ScZnGa5 (P4/mmm)
functional: r²SCAN
cell volume V: 123.5 Å³
number of atoms in the cell: 7

tetragonal Cu4Re3O13 (P-42m, no. 111)
functional: r²SCAN
unit cell volume: 567.0 Å³
number of atoms in the cell: 20